r²SCAN gives Bi4O3(BO3)2 (space group P21/c) a root-mean-square displacement of bismuth atoms along a at 298 K of 0.089 Å, a u_rms(Bi) along b at 298 K of 0.092 Å, a square root of the c-axis mean-square displacement (MSD) of Bi at 298 K of 0.084 Å, a root-mean-square displacement of boron atoms along a at 298 K of 0.089 Å, a u_rms(B) along b at 298 K of 0.100 Å and a square root of the c-axis mean-square displacement (MSD) of B at 298 K of 0.082 Å.
r2SCAN+rVV10 predicts that BaZn2Sb2 (space group Pnma) has a root-mean-square displacement of antimony atoms along a at 298 K of 0.111 Å, a u_rms(Sb) along b at 298 K of 0.107 Å and a square root of the c-axis mean-square displacement (MSD) of Sb at 298 K of 0.101 Å.
r²SCAN predicts that Co5Al4Si (space group P4/mmm) has a square root of the c-axis mean-square displacement (MSD) of Co at 298 K of 0.061 Å, a Co RMS displacement ⊥ c at 298 K of 0.059 Å, a square root of the c-axis mean-square displacement (MSD) of Al at 298 K of 0.062 Å, an Al RMS displacement ⊥ c at 298 K of 0.061 Å, a square root of the c-axis mean-square displacement (MSD) of Si at 298 K of 0.064 Å and a Si RMS displacement ⊥ c at 298 K of 0.063 Å.
r2SCAN+U predicts that Ag2FeGaO4 (space group P-3m1, no. 164) has a square root of the c-axis mean-square displacement (MSD) of Ag at 298 K of 0.068 Å, an Ag RMS displacement ⊥ c at 298 K of 0.100 Å, a square root of the c-axis mean-square displacement (MSD) of Fe at 298 K of 0.082 Å, a Fe RMS displacement ⊥ c at 298 K of 0.067 Å, a square root of the c-axis mean-square displacement (MSD) of Ga at 298 K of 0.075 Å and a Ga RMS displacement ⊥ c at 298 K of 0.063 Å.
r2SCAN+U gives LiMnFeF6 (space group P321) a square root of the c-axis mean-square displacement (MSD) of F at 298 K of 0.116 Å and a F RMS displacement ⊥ c at 298 K of 0.110 Å.
r2SCAN+U predicts that GdVO3 (space group Pnma) has a root-mean-square displacement of gadolinium atoms along a at 298 K of 0.063 Å, a u_rms(Gd) along b at 298 K of 0.068 Å, a square root of the c-axis mean-square displacement (MSD) of Gd at 298 K of 0.067 Å, a root-mean-square displacement of vanadium atoms along a at 298 K of 0.057 Å, a u_rms(V) along b at 298 K of 0.056 Å and a square root of the c-axis mean-square displacement (MSD) of V at 298 K of 0.058 Å.
r²SCAN gives Ca3BCNCl2 (space group Pnma) a root-mean-square displacement of calcium atoms along a at 298 K of 0.096 Å, a u_rms(Ca) along b at 298 K of 0.094 Å, a square root of the c-axis mean-square displacement (MSD) of Ca at 298 K of 0.099 Å, a root-mean-square displacement of boron atoms along a at 298 K of 0.090 Å, a u_rms(B) along b at 298 K of 0.085 Å and a square root of the c-axis mean-square displacement (MSD) of B at 298 K of 0.088 Å.
r2SCAN+rVV10 gives Ba5OS4 (space group I4, no. 79) a square root of the c-axis mean-square displacement (MSD) of Ba at 298 K of 0.108 Å, a Ba RMS displacement ⊥ c at 298 K of 0.112 Å, a square root of the c-axis mean-square displacement (MSD) of O at 298 K of 0.133 Å, an O RMS displacement ⊥ c at 298 K of 0.160 Å, a square root of the c-axis mean-square displacement (MSD) of S at 298 K of 0.108 Å and a S RMS displacement ⊥ c at 298 K of 0.107 Å.